Calculated properties

Ho2CaS4 in Pnma, no. 62 was studied in r2SCAN, where its Ca-site Vzz equals -0.72 ×10²¹ V/m², its asymmetry parameter η of the Ca EFG tensor equals 0.81, its abs(CQ) for Ca equals 0.710 MHz and its highest NQR transition frequency for Ca equals 0.142 MHz.

Within r2SCAN, Al2ZrGe in I4/mmm, no. 139 is found to have an elastic stiffness C11 of 205 GPa, an elastic stiffness C12 of 112 GPa, an elastic stiffness C13 of 49.9 GPa, an elastic stiffness C33 of 200 GPa, an elastic stiffness C44 of 60.6 GPa and an elastic stiffness C66 of 128 GPa.

When Ba0.5Sr0.5TiO3 (alloy, Pm-3m) is measured, the optical gap is 3.05 eV (film, spin-coated at 5500 rpm on Si, annealed at 850 C, Tauc plot from reflectance). BaSrTi2O6 in Fm-3m was studied in PBE+D3, where its calculated band gap Eg equals 1.85 eV.

Substitutional Mn on the Sn site in Sn7TiO16 in Immm, no. 71 (2c lattice site at (0.5, 0.5, 0) in reduced coordinates) was studied in HSE06, where its (0/1-) acceptor level above the valence band equals 2.39 eV and its (0/1-) acceptor level below the conduction band equals 1.00 eV.

Within PBEsol, Ba2NI in P63/mmc (at 0.5 GPa) is found to have a calculated band gap Eg of 1.07 eV.

BaGeTeO6 in P-6c2 was studied in r2SCAN+D3(BJ)-ATM, where its lowest ω_opt(Γ) (< 0 if imaginary) equals 56.58 cm-1, its average high-frequency dielectric constant equals 3.259, its orientationally averaged refractive index in the long-wavelength limit equals 1.805 and its birefringence Δn (ne − no) equals -0.107.

amorphous Ge37S38Te25 was studied in r2SCAN with HSE06's shift (remark: a learned potential made the glass; this method failed a lab check: Tauc gap, between like materials), where its calculated Eg (Tauc) equals 0.845 eV.

Th3YO8 in C2/m, no. 12 was studied in r2SCAN, where its net magnetization equals 0.08 μB per atom.

Pd2VMg in P4/mmm, no. 123 was studied in PET-OMAD-S (machine-learned potential), where its lowest ω_opt(Γ) (< 0 if imaginary) equals 111.8 cm-1.

Within r2SCAN, SrPtIn in Pnma is found to have an elastic stiffness C11 of 102 GPa, an elastic stiffness C12 of 52.3 GPa, an elastic stiffness C13 of 48.5 GPa, an elastic stiffness C22 of 98.0 GPa, an elastic stiffness C23 of 64.5 GPa and an elastic stiffness C33 of 106 GPa.

Within r2SCAN+rVV10 with HSE06 band edges, a vertical HfSeS/W0.75Mo0.25Se2 heterostructure of monolayers is found to have a ΔEc (top layer relative to the bottom layer) of -1.10 eV.

Y3PN4 in R3m, no. 160 was studied in HSE06 with spin-orbit coupling where it matters, at 300 K, where its density of states effective mass of holes calculated with the HSE06 hybrid functional equals 6.08 m0.